First-principles data

## VSnGe (P3212)
PBEsol+DMFT results
electronic heat capacity coefficient γ: 12.234 mJ/(mol K²)